DFT results

r2SCAN+rVV10 shifted to the HSE06 gap run on C7H18N2O6 (P21) finished: refractive index in the long-wavelength limit = 1.54, electronic contribution to the dielectric constant = 2.36, refractive index at 589 nm = 1.55, birefringence Δn at long wavelengths = 0.071, 589 nm birefringence = 0.076, νd = 66
r2SCAN+U run on monoclinic AgVO5As (#15) finished: calculated lowest direct bandgap = 0.70 eV
r2SCAN run on amorphous Ni0.82P0.18 (remark: a learned potential made the glass) finished: mass density = 8.28 g/cm3
RPA+ on r2SCAN's orbitals run on 3C-SiC, diffusion of interstitial Br, +1 charge state (remark: r2SCAN's barrier changed by -0.31 eV from the smaller supercell to the larger, so it may not be converged in the cell's size; In r2SCAN a form with the displaced host atom further from the guest, or the host further rearranged, lies up to 0.4 eV below the lowest compact form; this method missed its lab check) finished: activation energy for 3D migration = 1.51 eV
HSE06 run on orthorhombic BeWThB3 (#55) finished: magnetization M = 0.00 μ_B/atom
r2SCAN run on monoclinic Sn2Au8Si (#12), tin-119 Mössbauer spectra finished: Sn isomer shift δ (vs. CaSnO3 or SnO2) = 2.44 mm/s, Sn quadrupole splitting = -0.50 mm/s, electric field gradient Vzz at Sn = 5.88 ×10²¹ V/m², η of the EFG at Sn = 0.35
r2SCAN run on orthorhombic GaCa3As3 (#62) finished: electron effective mass for density of states calculations = 0.79 m_e, effective DOS Nc (T = 300 K) = 1.7e+19 per cm³, energy distance from the lowest conduction band to the next = 0.00 eV, effective mass of holes = 0.42 m_e, density of states effective mass of holes = 0.55 m_e, effective density of states in the valence band at 300 K = 1e+19 per cm³
r2SCAN run on monoclinic TaTiYO6 (#14) finished: wavenumber of the highest-lying longitudinal polar phonon = 860 cm⁻¹
r2SCAN run on tetragonal RhRb4O4 (#87) finished: T_ord (mean field) = 42 K, Curie-Weiss temperature θCW = -42 K, total magnon bandwidth W_mag = 7.2 meV, spin-wave velocity along the fastest direction = 4.6 km/s
r2SCAN+rVV10 run on CeBr2Cl2 (P2/c) finished: distance to the convex hull = 92 meV atom⁻¹, cohesive energy of the solid = 3.95 eV per atom, ρ = 3.74 g/cm3
r2SCAN run on NiCu2Al3 (Cmmm) finished: width of the hyperbolic region = 0.00 eV, ⟨ε2^inter⟩ (800–2500 nm) = 16
r2SCAN+rVV10 run on amorphous As–Te–Se (30 at.% As, 20 at.% Te and 50 at.% Se) (remark: a learned potential made the glass; this method failed its lab check; its conductivities tend to be low) finished: thermal conductivity (Allen-Feldman, 600 K) = 0.146 W/(m·K)
r2SCAN run on orthorhombic Cr3C2 finished: enthalpy of formation = 0.00 eV per atom [experiment: formation enthalpy = -87.8 kJ/mol (orthorhombic, 298 K)]
r2SCAN+rVV10 run on cubic GdAgCs2Cl6 (#225) finished: electric field gradient Vzz at Cs = 0.00 ×10²¹ V/m², electric field gradient Vzz at Ag = 0.00 ×10²¹ V/m², electric field gradient Vzz at Gd = 0.00 ×10²¹ V/m², electric field gradient Vzz at Cl = 5.15 ×10²¹ V/m², η of the EFG at Cl = 0.00, Cl quadrupolar coupling magnitude = 10.2 MHz
r2SCAN run on hexagonal HfNi2Si (#194) (remark: metallic, and in good metals electrons carry most of the heat) finished: Pugh's ductility index (B/G) = 1.90, longitudinal speed of sound = 5.79 km/s, transverse wave speed cT = 3.22 km/s, vm = 3.59 km/s, Debye temperature = 449 K, minimal lattice thermal conductivity (k_min) = 1.2 W/(m·K)
r2SCAN run on rhombohedral SnGaPdCa (#160) finished: Ca-3d N(EF) per eV per Ca atom = 0.30, Pd-4d N(EF) per eV per Pd atom = 0.16, Ga-4s N(EF) per eV per Ga atom = 0.062, Ga-4p N(EF) per eV per Ga atom = 0.32, Sn-5s N(EF) per eV per Sn atom = 0.030, Sn-5p N(EF) per eV per Sn atom = 0.47
r2SCAN with HSE06 band edges run on triclinic ordered In0.5Ga1.5O3 (#2), N(O), 2i, frac. coords. 0.46 0.35 0.93, growth conditions minimizing the defect's E_form finished: formation energy (EF = Eg/2) = 2.89 eV
PBEsol+D3(BJ) run on Ca4Bi2O (I4/mmm), +4.5% shear strain between [100] and [001] finished: frequency of the lowest Γ-point optical mode (negative values denote imaginary frequencies) = 61.45 cm⁻¹
r2SCAN run on rhombohedral K3Rb3TeS2Se3 (#146), [1-100] axis strained uniaxially by +0.75% finished: frequency of the lowest Γ-point optical mode (negative values denote imaginary frequencies) = 43.12 cm⁻¹
MACE-MPA-0 (machine-learned potential) run on tetragonal Sn2AuNi9 (#123) finished: frequency of the lowest Γ-point optical mode (negative values denote imaginary frequencies) = 78.89 cm⁻¹
SevenNet-l3i5 (machine-learned potential) run on stannite-type HgCu2GeS4, Pb(Hg), 1/4 substitution finished: ΔE_sub = -0.16 eV
DD-r2SCANH run on tetragonal SnMn2Se4 (#121), keeping the Mn2GeSe4 lattice finished: calculated VBM–CBM gap = 1.51 eV
r2SCAN+rVV10 run on rhombohedral Ta6LuCl18 (#148) finished: VBM-referenced center of mass of the occupied Cl 3p partial DOS = -4.71 eV
r2SCAN run on tetragonal VSbO4 (#109), 300 K finished: single-grain lattice thermal conductivity κl (a axis, 100 nm grain) = 14 W/(m·K), lattice thermal conductivity along the b axis within a single 100 nm grain = 14 W/(m·K), c-axis lattice thermal conductivity of a single 100 nm grain = 16 W/(m·K)
r2SCAN run on tetragonal PtTiSr2O6 (#124) finished: ρ = 6.979 g/cm3, average nearest-neighbour interatomic distance = 2.094 Å, cell parameter a = 5.519 Å, lattice constant c = 8.034 Å
HSE06 run on tetragonal TbCsTe4 (#125) (remark: 4f levels left out) finished: calculated lowest direct bandgap = 1.47 eV
r2SCAN run on rhombohedral Sc2AsSe (#166), (10-11)-oriented surface, outermost layer Se, subsurface Sc and, on the other side, outermost layer Sc, subsurface As finished: average surface formation energy = 1.19 J/m^2, half the trace of the mean surface stress tensor (tensile positive) = 1.0 N/m
r2SCAN run on La6Co13Pb (I4/mcm) finished: mean Bader basin volume V_Bader of La = 26.5 Å3, mean Bader basin volume V_Bader of Co = 14.0 Å3, mean Bader basin volume V_Bader of Pb = 42.8 Å3
r2SCAN+SOC run on Sr2TaO3N (Cmcm), electrons finished: thermoelectric power at 600 K and a carrier density of 1e+18 cm⁻³ = -542 μV/K, thermoelectric power at 600 K and a carrier density of 1e+19 cm⁻³ = -344 μV/K, thermoelectric power at 600 K and a carrier density of 1e+20 cm⁻³ = -148 μV/K
r2SCAN run on tetragonal BiCeOSe2 (#129) finished: electronic density of states N(EF) with SO coupling = 0.65 per eV per atom
r2SCAN run on Sr2NpN3 (Cmc21) finished: maximum spin moment within an atomic sphere = 1.76 μB, energy difference E_non-AM − EAM between the most stable non-altermagnetic and altermagnetic orders = -21 meV per magnetic atom
r2SCAN+U run on orthorhombic MoBiO4 (#30) finished: electron effective mass for density of states calculations = 2.9 m_e, effective DOS Nc (T = 300 K) = 1.2e+20 per cm³, energy distance to the next-lowest conduction band with the same spin orientation = 0.00 eV, effective mass of holes = 2.9 m_e, density of states effective mass of holes = 4.0 m_e, effective density of states in the valence band at 300 K = 2e+20 per cm³